Computed values

r²SCAN run on InPdSm (No. 189) finished: unscreened plasma frequency = 3.53 eV, root mean square (RMS) electron velocity on the Fermi surface = 3.21 ×10⁵ m/s, electrical resistivity times electron MFP = 17.1 ×10⁻¹⁶ Ω m², smallest principal plasma frequency = 2.90 eV, highest plasma frequency ω_p in any direction = 4.53 eV, resistivity × MFP along the best axis = 10.4 ×10⁻¹⁶ Ω m²
r²SCAN run on NaO3 (No. 44) finished: energy difference ΔE (non-polar reference minus polar structure) = 661 meV per atom
HSE06, as a correction to r2SCAN run on Bi2Si3O9(10-10) (No. 176), against: GaN finished: surface HSE06-calculated ionization energy (IE) = 8.46 eV, E_vac − E_C (HSE06) = 3.19 eV
r2SCAN+rVV10 with HSE06 band edges run on alpha-MoO3 (Pnma), Nb on Mo's site (remark: further charges may be stable) finished: ε(+3/+2) − E_v = 0.14 eV, E_c − ε(+3/+2) = 3.13 eV, ε(+2/0) − E_v = 1.16 eV, E_c − ε(+2/0) = 2.12 eV, ε(0/−1) − E_v = 1.17 eV, E_c − ε(0/−1) = 2.10 eV
r²SCAN run on Nb2Mn3Ru (P63/mmc) finished: unscreened plasma frequency = 1.68 eV, root mean square (RMS) electron velocity on the Fermi surface = 1.40 ×10⁵ m/s, electrical resistivity times electron MFP = 26.4 ×10⁻¹⁶ Ω m², smallest principal plasma frequency = 1.64 eV, highest plasma frequency ω_p in any direction = 1.69 eV, resistivity × MFP along the best axis = 26.2 ×10⁻¹⁶ Ω m²
r²SCAN run on ordered BaMg2Sn1.5Ge0.5 (No. 115) finished: average Bader volume of Ba = 29.7 Å3, average Bader volume of Mg = 8.3 Å3, average Bader volume of Sn = 51.0 Å3, average Bader volume of Ge = 37.5 Å3
r²SCAN run on ordered Sc2In0.5Al0.5N (No. 187) finished: real part ε_1 of the complex permittivity for 633 nm light = 3.2, imaginary part of the relative permittivity at 633 nm = 13
r²SCAN run on Cs2Pd3Se4 (Fmmm) finished: r2SCAN Boltzmann-transport lattice thermal conductivity κ_l along the best-conducting direction at room temperature = 2.25 W/mK
r²SCAN run on WLi6O6 (No. 148) finished: SOC-corrected cohesive energy = 4.92 eV atom⁻¹
r2SCAN+rVV10 run on CsAgB2Cl8 (P-3) finished: V_zz at the B nucleus = -0.066 ×10²¹ V/m², (V_xx − V_yy)/V_zz at the B site = 0.00, magnitude of the B quadrupole coupling constant = 0.064 MHz, maximum boron nuclear quadrupole resonance (NQR) frequency = 0.032 MHz
r2SCAN+rVV10 run on GeAsTe3(10-13) (No. 162), Te termination above Te, a half-occupied layer of Ge, Te, As, Te and Te finished: direction-averaged surface stress (tensile positive) = 0.1 N/m
r²SCAN run on AuNi2Te3 (No. 164) finished: ρ × λ (worst axis) = 32.4 ×10⁻¹⁶ Ω m²